Simulation summary

| Crystal | Space group | Method | Remark | Result |
|---|---|---|---|---|
| ordered Mg₀.₂Zn₀.₈O | P3m1 | DFT (r2SCAN) | signs depend on the cell's orientation | frequency-doubling coefficient d33 13.0 pm/V; frequency-doubling coefficient d31 -4.87 pm/V; frequency-doubling coefficient d22 0.74 pm/V |
| Bi₂O₆SnSr | R3 | DFT (r2SCAN) | signs depend on the cell's orientation | frequency-doubling coefficient d31 6.10 pm/V; frequency-doubling coefficient d33 3.60 pm/V; frequency-doubling coefficient d22 2.71 pm/V; frequency-doubling coefficient d11 2.51 pm/V |
| MgSSeZn | P3m1 | DFT (r2SCAN) | signs depend on the cell's orientation | frequency-doubling coefficient d22 -7.21 pm/V; frequency-doubling coefficient d33 -4.86 pm/V; frequency-doubling coefficient d31 2.68 pm/V |
| C₄Mg₃O₁₂Sr | R32 | DFT (r2SCAN) | signs depend on the cell's orientation | frequency-doubling coefficient d11 1.40 pm/V |
| Be₂F₅Rb | C2 | DFT (r2SCAN) | signs depend on the cell's orientation | frequency-doubling coefficient d16 0.08 pm/V; frequency-doubling coefficient d22 0.06 pm/V; frequency-doubling coefficient d23 -0.05 pm/V; frequency-doubling coefficient d14 0.02 pm/V |
| Ag₂BaS₃SeSi | P1 | DFT (r2SCAN) | signs depend on the cell's orientation | frequency-doubling coefficient d11 9.67 pm/V; frequency-doubling coefficient d22 6.35 pm/V; frequency-doubling coefficient d23 -5.94 pm/V; frequency-doubling coefficient d13 -3.17 pm/V; frequency-doubling coefficient d12 -3.05 pm/V; frequency-doubling coefficient d31 2.62 pm/V |
| C₁₂H₂₄CaCl₂N₆O₇ | C2 | DFT (r2SCAN) | signs depend on the cell's orientation | frequency-doubling coefficient d22 0.59 pm/V; frequency-doubling coefficient d16 -0.44 pm/V; frequency-doubling coefficient d14 0.06 pm/V; frequency-doubling coefficient d23 0.00 pm/V |
| LaGa3(BO3)4 | R32 | DFT (r2SCAN) | signs depend on the cell's orientation | frequency-doubling coefficient d11 1.85 pm/V |
| Te2SO7 | Pmn21 | DFT (r2SCAN) | signs depend on the cell's orientation | frequency-doubling coefficient d33 -4.39 pm/V; frequency-doubling coefficient d31 -3.03 pm/V; frequency-doubling coefficient d32 0.96 pm/V |
| As₂Ca₂Mg | Cmc2₁ | DFT (r2SCAN) | signs depend on the cell's orientation | frequency-doubling coefficient d32 -10.5 pm/V; frequency-doubling coefficient d33 -5.17 pm/V; frequency-doubling coefficient d31 4.96 pm/V |
| GaPSSe₃ | P1 | DFT (r2SCAN) | signs depend on the cell's orientation | frequency-doubling coefficient d16 -4.28 pm/V; frequency-doubling coefficient d23 3.88 pm/V; frequency-doubling coefficient d12 3.75 pm/V; frequency-doubling coefficient d33 -0.98 pm/V |